Calculated properties

r2SCAN gives SrCuGe (space group P63/mmc) a conventional cell volume of 140.2 Å³, a number of atoms in the cell of 6 and a volume per atom of 23.37 Å³.
r2SCAN gives orthorhombic TiMo (space group Cmmm) a cell volume (Z = 2) of 63.24 Å³.
r2SCAN+rVV10 predicts that trigonal Mg2SnAs2 (space group P-3m1) has a unit-cell volume (Z = 1) of 117.6 Å³.
r2SCAN+U predicts that triclinic Cs4KBaNi6O12 (space group P-1) has a conventional cell volume (48 atoms) of 829.0 Å³.
r2SCAN+rVV10 gives orthorhombic KSrAs (space group Pnma) a volume of the conventional unit cell of 400.6 Å³, a number of formula units Z of 4 and a volume per atom of 33.38 Å³.
PBE predicts that chalcopyrite AgInSe2 has a unit-cell volume of 461.5 Å³ and a number of formula units Z of 4.
r2SCAN gives monoclinic SrLa3Rh4O12 (space group Pm) a unit cell volume (20 atoms) of 248.6 Å³.
PET-MAD-S 1.6 (machine-learned potential) predicts that cubic CaSc2O4 (space group Fd-3m) has a unit cell volume (Z = 8) of 744.4 Å³.
r2SCAN predicts that fluorite-type GdH2 has a unit cell volume (12 atoms) of 147.7 Å³.
LDA predicts that trigonal Mg4SiGeO8 (space group P3m1) has a unit cell volume (14 atoms) of 146.4 Å³.
PBE gives β-Nb2N a cell volume V of 121.8 Å³ and a number of formula units Z of 3.
HSE12s predicts that tetragonal YMn2GeSi (space group I4mm) (remark: doubtful) has a unit cell volume of 189.3 Å³ and a number of atoms in the cell of 10.
r2SCAN gives ZnPo (space group F-43m) a cell volume V of 253.0 Å³ and a number of formula units Z of 4.
LDA gives trigonal Co2Cu7 (space group P-31m) a unit cell volume of 95.90 Å³ and a number of atoms in the cell of 9.
rev-vdW-DF2 predicts that tetragonal ZrGeO4 (space group P4/nbm) has a volume of the conventional unit cell (12 atoms) of 125.3 Å³.
PBEsol predicts that YAg2 (space group I4/mmm) has a unit cell volume (6 atoms) of 123.0 Å³ and a volume per atom of 20.50 Å³.